First-principles data

At the PBEsol+D3(BJ) level, SC16 GaAs shows a unit cell volume of 320.9 Å³ and a number of atoms in the cell of 16. At the PET-MAD-S 1.6+D3(BJ) (machine-learned potential) level, rhombohedral Sb2Se3 in R-3m shows a unit cell volume (hexagonal axes, Z = 3) of 405.9 Å³. At the MACE-MPA-0 (machine-learned potential) level, hexagonal Ce1 Cu2 La1 Sn2 in #187 shows a unit cell volume of 292.6 Å³ and a number of atoms in the cell of 12. At the SOGGA level, tetragonal O4 Si1 W1 in #109 shows a unit cell volume (24 atoms) of 225.1 Å³ and a volume per atom of 9.381 Å³. At the LDA level, cubic Co1 Ge1 Sn1 in #216 shows a unit cell volume (12 atoms) of 198.5 Å³. According to PBEsol, monoclinic Ge3 Si5 Ti8 in #10 has a unit cell volume of 235.5 Å³ and a number of formula units Z of 1. According to r2SCAN+rVV10, monoclinic Bi2 Li1 in #12 has a unit cell volume of 348.8 Å³ and a number of atoms in the cell of 12. According to HSE06, monoclinic Mg1 S2 Se2 Zn3 in #6 has a unit cell volume of 178.0 Å³ and a number of atoms in the cell of 8.